formula; symmetry; functional; remark; total spin moment [μB per formula unit]
orthorhombic CuTmEuS3; Cmcm; r2SCAN meta-GGA; "4f moments left out; the magnetic order is undecided"; 7.00
tetragonal CuFe3; I4/mmm; TM; another spin order may be lower; 7.93
orthorhombic MnMgSb; Pnma; r2SCAN meta-GGA; -; 0.00
B2 ZrCo; Pm-3m; AM05; not the ground state; 0.32
hexagonal ReCr2BaO6; P6322; r2SCAN+U; the magnetic order is undecided; 0.00
tetragonal MgLaO; P4/nmm; vdW-DF3-opt2; -; 0.00
monoclinic Ni5Mn; P2/m; PBEsol+SOC; -; 6.02
rhombohedral CrInO2; R-3m; r2SCAN+U; -; 0.00